Calculated properties

r2SCAN meta-GGA predicts that monoclinic Ba$_2$Ir$_2$NSn$_2$ [C2/m] has a mean Bader basin volume (Ba) of 27.7 Å³, a mean Bader basin volume (Ir) of 27.5 Å³, a mean Bader basin volume (Sn) of 28.6 Å³ and a mean Bader basin volume (N) of 12.8 Å³.
r2SCAN meta-GGA predicts that orthorhombic CoFe$_{14}$Ni [Cmmm] has a mean Bader basin volume (Fe) of 11.5 Å³, a mean Bader basin volume (Co) of 12.0 Å³ and a mean Bader basin volume (Ni) of 12.4 Å³.
r2SCAN meta-GGA gives monoclinic F$_8$PdZn$_2$ [C2/m] a mean Bader basin volume (Zn) of 8.6 Å³, a mean Bader basin volume (Pd) of 10.5 Å³ and a mean Bader basin volume (F) of 12.8 Å³.
r2SCAN meta-GGA gives tetragonal BiPt$_4$Sn$_3$Sr$_2$ [P$\bar{4}$m2] a mean Bader basin volume (Sr) of 19.5 Å³, a mean Bader basin volume (Pt) of 27.5 Å³, a mean Bader basin volume (Sn) of 21.5 Å³ and a mean Bader basin volume (Bi) of 25.2 Å³.
r2SCAN meta-GGA predicts that trigonal Ag$_8$Cu [P$\bar{3}$1m] has a mean Bader basin volume (Cu) of 13.7 Å³ and a mean Bader basin volume (Ag) of 17.1 Å³.
r2SCAN+rVV10 gives W2Se3S [P-6m2] a mean Bader basin volume (W) of 13.8 Å³, a mean Bader basin volume (Se) of 23.5 Å³ and a mean Bader basin volume (S) of 21.8 Å³.
r2SCAN meta-GGA predicts that orthorhombic AlTb [Pbcm] has a mean Bader basin volume (Tb) of 20.4 Å³ and a mean Bader basin volume (Al) of 26.5 Å³.
r2SCAN+rVV10 gives Ba2MnP2 [Ibam] a mean Bader basin volume (Ba) of 28.9 Å³, a mean Bader basin volume (Mn) of 13.1 Å³ and a mean Bader basin volume (P) of 35.3 Å³.
r2SCAN+U gives tetragonal Ba$_2$Cu$_2$LaNbO$_8$ [I4/mcm] a mean Bader basin volume (Ba) of 21.7 Å³, a mean Bader basin volume (La) of 17.1 Å³, a mean Bader basin volume (Cu) of 10.2 Å³, a mean Bader basin volume (Nb) of 8.8 Å³ and a mean Bader basin volume (O) of 12.6 Å³.
r2SCAN+rVV10 predicts that triclinic C$_{38}$H$_{34}$N$_6$ [P$\bar{1}$] has a mean Bader basin volume (C) of 10.6 Å³, a mean Bader basin volume (H) of 6.2 Å³ and a mean Bader basin volume (N) of 15.3 Å³.
r2SCAN meta-GGA predicts that orthorhombic AlB$_4$Y [Cmmm] has a mean Bader basin volume (Y) of 12.9 Å³, a mean Bader basin volume (Al) of 4.9 Å³ and a mean Bader basin volume (B) of 10.9 Å³.
r2SCAN meta-GGA gives monoclinic IrLi$_2$O$_4$ [C2/m] a mean Bader basin volume (Li) of 3.1 Å³, a mean Bader basin volume (Ir) of 11.4 Å³ and a mean Bader basin volume (O) of 14.9 Å³.
r2SCAN+rVV10 gives monoclinic C$_6$H$_{12}$N$_2$S$_4$ [C2/m] a mean Bader basin volume (C) of 9.8 Å³, a mean Bader basin volume (H) of 6.0 Å³, a mean Bader basin volume (N) of 14.5 Å³ and a mean Bader basin volume (S) of 24.8 Å³.
r2SCAN meta-GGA predicts that Ti3NbMn [C2/m] has a mean Bader basin volume (Ti) of 14.2 Å³, a mean Bader basin volume (Nb) of 21.7 Å³ and a mean Bader basin volume (Mn) of 17.3 Å³.
r2SCAN+U predicts that trigonal CaCl$_6$PuRb [P$\bar{3}$1c] has a mean Bader basin volume (Rb) of 30.0 Å³, a mean Bader basin volume (Ca) of 13.2 Å³, a mean Bader basin volume (Pu) of 20.6 Å³ and a mean Bader basin volume (Cl) of 37.1 Å³.
r2SCAN meta-GGA predicts that hexagonal GaMg$_2$Rh [P6$_3$/mmc] has a mean Bader basin volume (Mg) of 6.8 Å³, a mean Bader basin volume (Rh) of 35.4 Å³ and a mean Bader basin volume (Ga) of 20.9 Å³.
r2SCAN meta-GGA gives tetragonal Au$_2$Bi [I4/mmm] a mean Bader basin volume (Au) of 21.1 Å³ and a mean Bader basin volume (Bi) of 22.7 Å³.
r2SCAN meta-GGA predicts that RbAg2(CO3)2 [P-1] has a mean Bader basin volume (Rb) of 27.7 Å³, a mean Bader basin volume (Ag) of 20.9 Å³, a mean Bader basin volume (C) of 3.1 Å³ and a mean Bader basin volume (O) of 15.7 Å³.
r2SCAN meta-GGA gives orthorhombic GeNbPt [Pnma] a mean Bader basin volume (Nb) of 14.6 Å³, a mean Bader basin volume (Pt) of 19.5 Å³ and a mean Bader basin volume (Ge) of 14.1 Å³.
r2SCAN meta-GGA gives Pt9Sn2Ge [P4/mmm] a mean Bader basin volume (Pt) of 16.9 Å³, a mean Bader basin volume (Sn) of 13.5 Å³ and a mean Bader basin volume (Ge) of 12.1 Å³.
r2SCAN meta-GGA predicts that monoclinic Ba$_5$O$_6$Y [C2/m] has a mean Bader basin volume (Ba) of 24.9 Å³, a mean Bader basin volume (Y) of 13.3 Å³ and a mean Bader basin volume (O) of 16.2 Å³.
r2SCAN meta-GGA gives tetragonal Ga$_2$Pt$_9$Sb [P4/mmm] a mean Bader basin volume (Pt) of 16.7 Å³, a mean Bader basin volume (Ga) of 10.4 Å³ and a mean Bader basin volume (Sb) of 14.7 Å³.
r2SCAN meta-GGA gives trigonal Ca$_6$InMg$_2$ [P$\bar{3}$m1] a mean Bader basin volume (Ca) of 21.8 Å³, a mean Bader basin volume (Mg) of 59.4 Å³ and a mean Bader basin volume (In) of 56.6 Å³.
r2SCAN meta-GGA gives MgPt4Ga2Al [R-3m] a mean Bader basin volume (Mg) of 5.3 Å³, a mean Bader basin volume (Pt) of 21.8 Å³, a mean Bader basin volume (Ga) of 11.8 Å³ and a mean Bader basin volume (Al) of 4.5 Å³.